Calculated properties

[PBEsol] ZrCoAs in P4/nmm: unit cell volume (6 atoms) = 103.7 Å³
[r2SCAN] Sc6PdAs2Se3 in C2/m: unit cell volume = 490.8 Å³, number of formula units Z = 2, volume per atom = 20.45 Å³
[r2SCAN] InAl5GaP4Sb3 in Cm: unit cell volume = 688.5 Å³, number of formula units Z = 2
[r2SCAN] Hf2GeSiO8 in I-4m2: unit cell volume = 268.8 Å³, number of formula units Z = 2
[r²SCAN+rVV10] TlCd3TiTa3O14 in R-3m: unit cell volume (hexagonal axes, Z = 3) = 818.4 Å³
[PET-OMAD-S (machine-learned potential)] Cs2Sn2Cl3Br3 in Pmm2: unit cell volume = 358.3 Å³, number of formula units Z = 1, volume per atom = 35.83 Å³
[r2SCAN] Co3CuAl4 in Im-3m: unit cell volume (Z = 2) = 188.5 Å³, volume per atom = 11.78 Å³
[optB88-vdW] CdI2-type SiS2: unit cell volume = 56.48 Å³, number of atoms in the cell = 3
[r²SCAN+rVV10] Rh2RuTe6 in P2/m: unit cell volume = 844.9 Å³, number of formula units Z = 4
[PBEsol] Co2Al2Ge in P-3m1: unit cell volume = 65.88 Å³, number of atoms in the cell = 5
[PBEsol] Ba2HfZrO6 in P4/mmm: unit cell volume = 145.3 Å³, number of atoms in the cell = 10
[r2SCAN] Mo2SiGe3 in Pm: unit cell volume = 183.7 Å³, number of formula units Z = 2
[rev-vdW-DF2] PbGe2C in P3m1: unit cell volume = 78.46 Å³, number of formula units Z = 1
[HSE06] K4Cu4SeS3 in Imm2: unit cell volume = 544.3 Å³, number of formula units Z = 2
[LDA] HgPb3Se4 in P-43m: unit cell volume = 277.8 Å³, number of formula units Z = 1
[PET-OMat-S (machine-learned potential)] V2SeS in P-6m2: unit cell volume = 57.99 Å³, number of formula units Z = 1